DFT results

rMS-RPBEl gives ordered In0.4Al0.6As [I-4m2] a theoretical bandgap of 1.10 eV.
HSE06 predicts that CeBi2MnO6 [R3] has a theoretical minimum direct band gap of 2.58 eV and a theoretical band gap with SOC of 2.50 eV.
r2SCAN with HSE06 band edges gives Dy_Sr in double perovskite Sr2InNbO6 [P21/c] (remark: further charges may be stable; 4f levels left out) a (0/1+) CTL above the VBM of 4.32 eV, a (0/1+) CTL below the CBM of 0.95 eV, a (3−/0) CTL above the VBM of 5.15 eV and a (3−/0) CTL below the CBM of 0.13 eV.
MACE-MPA-0 (machine-learned potential) predicts that Mg3Ga2O6 [R3m] (-2.4% biaxial strain in the (0001) plane) has an elastic strain energy of 12.38 meV per atom and a mean in-plane stress (negative in compression) of -7.476 GPa.
r2SCAN shifted to the HSE06 gap predicts that TlPbVO5 [C2/c] has a direct-transition absorption onset at α = 1 × 10⁴ cm⁻¹ of 3.52 eV, a theoretical optical absorption onset relative to Eg of 0.47 eV, a direct-transition absorption onset at α = 10 × 10⁴ cm⁻¹ of 3.86 eV, an optical absorption coefficient for vertical transitions at a wavelength of 589 nm of 0.00 per μm and an ideal solar cell efficiency for a 0.5 μm thick absorber with direct absorption only of 1.0 %.
HSE06 gives interstitial F next to interstitial F in 4H-SiC [P63mc] (remark: the host may rearrange around F_i–F_i(+2)) a metastable (1+/2+) CTL above the VBM of 1.39 eV and a metastable (1+/2+) CTL below the CBM of 1.75 eV.
r²SCAN predicts that Cr2PdPt6 [C2/m] has a largest sphere-integrated spin magnetic moment of 3.05 μB.
r2SCAN+rVV10 shifted to the HSE06 gap predicts that TeSeO4 [Pmmn] has a direct-transition absorption onset at α = 1 × 10⁴ cm⁻¹ of 4.18 eV, a theoretical optical absorption onset relative to Eg of 0.33 eV, a direct-transition absorption onset at α = 10 × 10⁴ cm⁻¹ of 4.53 eV, an optical absorption coefficient for vertical transitions at a wavelength of 589 nm of 0.00 per μm and an ideal solar cell efficiency for a 0.5 μm thick absorber with direct absorption only of 0.0 %.
r2SCAN+rVV10 with HSE06 band edges predicts that the V2O5(001) (P21/m)/HgCdTe2(100) (P-4m2) [zincblende (110)] interface has a valence band offset (V2O5 relative to HgCdTe2) of -2.71 eV and a conduction band offset (V2O5 relative to HgCdTe2) of -0.310 eV.
r²SCAN predicts that ScZr5 [Cmmm] has a reflectance at 450 nm of 51 %, a reflectance at 550 nm of 54 %, a reflectance at 633 nm of 59 % and a reflectance at 650 nm of 60 %.
r2SCAN+rVV10 predicts that F-43m GaAs(100) on F-43m GaP(100), fit 2 (remark: this method missed its lab check) has a conduction band offset (GaAs relative to GaP) of -0.40 eV.
r²SCAN gives Mg5In4Bi [P4/mmm] a theoretical band gap with SOC of 0.00 eV.